DFT results

| Compound | Space group | Theory | Remark | Total spin moment [μB/formula unit] |
|---|---|---|---|---|
| YFe2CoH6 | Amm2 | GGA-PBE | another spin order may be lower | 2.90 |
| NdTeF | Cmme | B1WC | - | 0.00 |
| PdCuSn | I4/mmm, no. 139 | GGA-PBEsol | - | 0.00 |
| FeCuSbAsS6 | R3, no. 146 | r2SCAN-L | another spin order may be lower | 0.85 |
| K5LiIn2NHS5 | P1 | r2SCAN+rVV10 | - | 0.00 |
| Fe4AuAl5 | P4/mmm, no. 123 | r2SCAN meta-GGA | - | 0.00 |
| Li3Be3As2P | Cmme, no. 67 | r2SCAN meta-GGA | - | 0.00 |
| CaMnS2 | R-3m, no. 166 | r2SCAN meta-GGA | - | 0.00 |
| USbS | P4/nmm, no. 129 | r2SCAN+rVV10 | the magnetic order is undecided | 2.81 |
| Nb4CrN5 | I4/m, no. 87 | HSE06 hybrid DFT | another spin order may be lower | 2.73 |
| NaPbV2F9 | C2/c, no. 15 | PBE+U | another spin order may be lower | 4.00 |
| Mg(PO2F2)2·2H2O | P-1, no. 2 | r2SCAN+rVV10 | - | 0.00 |
| Ba3Sc4Sn4 | I4/mmm, no. 139 | r2SCAN meta-GGA | - | 0.00 |
| FeCoPt2 | P4/mmm, no. 123 | r2SCAN meta-GGA | - | 5.99 |
| Zn2Ti3O8 | Cmc21 | r2SCAN meta-GGA | - | 0.00 |
| Ca2Cu5Co4AuGe4O24 | P2/m | r2SCAN meta-GGA | - | 2.0 |